{"compound": "In3Te2Se2", "space_group": "R-3m", "method": "r2SCAN+rVV10", "magnetic moment per formula unit [μB]": 0.00}
{"compound": "ZnCr2O6", "space_group": "C2/m", "method": "r2SCAN+U", "net moment [μB/formula unit]": 0.00}
{"compound": "MgZn2O3", "space_group": "Imm2", "method": "r2SCAN+rVV10", "total magnetic moment [μB/formula unit]": 0.00}
{"compound": "CaTa2O6", "space_group": "Pm-3", "method": "r2SCAN+rVV10", "magnetic moment [μB per formula unit]": 0.00}
{"compound": "Pd13Hg3", "space_group": "I4/mmm", "method": "DFT-r2SCAN", "net moment per formula unit [μB]": 0.00}
{"compound": "Co5N8", "space_group": "F-43m", "method": "DFT (LDA)", "total magnetic moment per formula unit [μB]": 0.36}
{"compound": "ScZr2Te4", "space_group": "C2/m", "method": "DFT-r2SCAN", "magnetic moment [μB per formula unit]": 0.00}
{"compound": "CoRu2Ag", "space_group": "P4/mmm", "method": "DFT-PBEsol", "remark": "doubtful; another spin order may be lower", "net magnetic moment [μB per formula unit]": 0.74}
{"compound": "RuMoCl6", "space_group": "C2", "method": "r2SCAN+U+rVV10", "remark": "the magnetic order is undecided", "net magnetic moment [μB per formula unit]": 0.00}
{"compound": "ScZr2Si2", "space_group": "P4/mbm", "method": "r2SCAN+rVV10", "remark": "the magnetic order is undecided", "total magnetic moment [μB/formula unit]": 0.82}
{"compound": "Re2SeTe3", "space_group": "P3m1", "method": "DFT-PBEsol", "remark": "another spin order may be lower", "total spin moment [μB/formula unit]": 0.87}
{"compound": "C24H24CoN6O4", "space_group": "P-1", "method": "r2SCAN+rVV10", "total spin moment [μB per formula unit]": 3.00}
{"compound": "SrLaFeTiSiN3", "space_group": "P4/nmm", "method": "DFT-PBEsol", "remark": "the magnetic order is undecided", "net moment [μB/formula unit]": 1.0}
{"compound": "Ba2BiAt", "space_group": "R-3m", "method": "DFT-r2SCAN", "total magnetic moment [μB/formula unit]": 0.00}
{"compound": "TaCr2CN2", "space_group": "Amm2", "method": "DFT-r2SCAN", "remark": "another spin order may be lower", "magnetic moment per formula unit [μB]": 0.91}
{"compound": "Zr5CoRhIn", "space_group": "P4/mmm", "method": "DFT-r2SCAN", "remark": "the magnetic order is undecided", "total spin moment [μB/formula unit]": 0.00}